DFT-LDA gives an ultrathin sheet of TiPbBr₆ in #146 (4 layers) a cleavage energy of 0.20 J/m^2.